Crystal  Space group  Theory  Result
MnIn12  Im-3  GGA-PBEsol  unit cell volume (Z = 2) 625.4 Å³
tetragonal Cs₂PtCl₄ (cesium tetrachloroplatinate(II))  P4/mmm, #123  revPBE  volume of the conventional unit cell (Z = 1) 298.4 Å³
orthorhombic BaSrMgP₂  Cmc2₁, #36  r²SCAN+rVV10  unit-cell volume (Z = 4) 565.2 Å³; volume per atom 28.26 Å³
orthorhombic W₃VC₄  Amm2, #38  HSE  unit cell volume (16 atoms) 159.8 Å³
CaTl2Pb  I4/mmm  GGA-PBEsol  unit-cell volume 222.9 Å³; number of atoms in the cell 8; volume per atom 27.86 Å³
MgPd2Ag  C2/m  SG4  unit cell volume (8 atoms) 123.8 Å³; volume per atom 15.48 Å³
tetragonal Mn₄As₂S  I4̄m2, #119  r²SCAN  unit cell volume (Z = 2) 291.1 Å³; volume per atom 20.79 Å³
trigonal Ti₂Ga₂N  P3̄m1, #164  r²SCAN+rVV10  unit cell volume (5 atoms) 67.30 Å³
monoclinic Ca₂NiN₂  C2/m, #12  HISS  volume of the conventional unit cell (Z = 4) 304.6 Å³
L12 Fe₃Pt  -  GGA-PBEsol  unit-cell volume (4 atoms) 50.09 Å³; volume per atom 12.52 Å³
Se5S  P1  DFT-LDA  volume of the conventional unit cell 135.9 Å³; number of formula units Z 1
orthorhombic NaNO₂ (sodium nitrite)  Imm2, #44  r²SCAN  unit cell volume 102.3 Å³; number of formula units Z 2
cubic Pd₂CdIn  Fm3̄m, #225  r²SCAN  conventional cell volume 274.4 Å³; number of formula units Z 4; volume per atom 17.15 Å³
orthorhombic Y₃Mg₄Pt₄  Immm, #71  r²SCAN  volume of the unit cell 456.7 Å³; number of formula units Z 2; volume per atom 20.76 Å³
zinc-blende SiGe  -  GGA-PBEsol  unit cell volume 169.8 Å³; number of formula units Z 4
TaNbP2  Pmm2  MACE-MPA-0 (machine-learned potential)  cell volume V (8 atoms) 124.0 Å³